At the HSE06 with spin–orbit coupling level, AlxGa1−xN (x = 0.25)/InxAl1−xN (x = 0.1875) grown on ZnO(0001) shows a calculated energy gap of the first layer of 3.45 eV. At the HSE06 level, Ba3AsP (No. 14) shows a calculated direct gap Eg^dir of 1.01 eV and a calculated band gap in the presence of spin-orbit coupling of 0.98 eV. At the r2SCAN+rVV10 level, HfRuNiSi2(1 0 0) (No. 119) (5.7 Å film) shows a D(E) averaged from about 0.2 eV below to about 0.2 eV above EF of 0.729 states/eV per atom. According to r²SCAN, Al2PAs(1 0 0) (No. 29) (10.2 Å film) has a surface ionization potential (IP) of 5.82 eV. According to HSE06 with spin–orbit coupling, holes in Cs2RbYF6 (Fm-3m) has a maximum S²σ/τ at 300 K of 27 ×10¹⁰ W/(m K² s), a maximum S²σ/τ at 600 K of 28 ×10¹⁰ W/(m K² s) and a maximum S²σ/τ at 900 K of 26 ×10¹⁰ W/(m K² s). At the HSE06 level, V vacancy in LiVO2(TeO3) (P212121) shows a (0/1−) acceptor level above the valence band of 1.64 eV, a (0/1−) acceptor level below the conduction band of 2.38 eV, a (1−/3−) transition level above the valence band of 2.29 eV, a (1−/3−) transition level below the conduction band of 1.73 eV, a (3−/5−) transition level above the valence band of 3.13 eV and a (3−/5−) transition level below the conduction band of 0.89 eV. At the r2SCAN+rVV10 level, Ba2AgZn3Sb4 (No. 115) shows a bulk modulus of 54 GPa. At the r²SCAN level, the (001) surface of Ga2Al3O8 (C2/m) (ending in Al over Ga) shows a workfunction of 5.14 eV. At the rev-vdW-DF2 level, PdSiS4 (P2/m) shows an E_f of -0.55 eV/atom. According to r2SCAN+rVV10, Ir(001) on CaF2(110) (fluorite structure) has an interfacial distance of 2.30 Å. At the HSE06 level, BaYCl5 (C2/c) shows a calculated direct gap Eg^dir of 5.60 eV and a calculated band gap in the presence of spin-orbit coupling of 5.57 eV. At the r2SCAN with HSE06 band edges level, O_i in CaZn3O4 (No. 8) (in the growth that favours it most) (remark: further charges may be stable) shows a defect formation energy at mid-gap of 1.72 eV. According to r²SCAN, KTlOsF6 (No. 5) has a Curie point of 0.29 K, a mean-field ordering temperature of 0.49 K, a Weiss constant θ of 0.49 K and a bandwidth of spin-wave excitations of 0.41 meV. At the r2SCAN+rVV10 level, VS2 (R-3m) shows a reflectance (λ = 450 nm) of 30 %, a reflectance (λ = 550 nm) of 42 %, a reflectance (λ = 633 nm) of 47 % and a reflectance (λ = 650 nm) of 45 %. According to HSE06, La2Pt4Al3Si (No. 115) has a D(E) averaged from about 0.4 eV below to about 0.4 eV above EF of 0.474 states/eV per atom. At the r²SCAN level, K3AuO2 (No. 136) shows an electron effective mass m* of 2.20 m₀. According to r²SCAN, Pd3Sn2Ge (P21/m) has an E_f of -0.41 eV/atom. According to r2SCAN with HSE06 band edges, interstitial O in Hf7TiO16 (P1) (in the growth that favours it most) (remark: further charges may be stable) has a defect formation energy at mid-gap of 1.99 eV. According to r²SCAN, AcNi3Cu2 (No. 191) has a Vzz(Ac) of 21.4 ×10²¹ V/m², a (Vxx − Vyy)/Vzz at the Ac site of 0.00, a Vzz(Ni) of -3.75 ×10²¹ V/m², a (Vxx − Vyy)/Vzz at the Ni site of 0.71, an absolute value of eQV_zz/h at the nickel nucleus of 14.7 MHz and a highest ν_NQR(Ni) of 7.93 MHz. According to PBEsol, Cd2GeS4 (I-4) has an E_f of -0.52 eV/atom. According to r²SCAN, Pd2GeAs (No. 26) has an elastic constant C44 of 66.4 GPa, an elastic constant C55 of 52.7 GPa and an elastic constant C66 of 24.0 GPa. According to r2SCAN+rVV10, Cs2SnAs2 (No. 72) has a Bader volume averaged over Cs sites of 42.4 Å³, a Bader volume averaged over Sn sites of 22.9 Å³ and a Bader volume averaged over As sites of 44.1 Å³. According to r²SCAN, Ba2Pt8P (No. 38) has a N(EF) with SOC of 0.40 per eV per atom. According to r2SCAN+rVV10 with HSE06 band edges, F_Se in WMoSe2S2 (No. 187) (in the growth that favours it most) has a formation energy at the VBM for charge state +1 of 0.53 eV, a formation energy at the VBM for charge state 0 of 1.41 eV and a formation energy at the VBM for charge state -1 of 3.20 eV.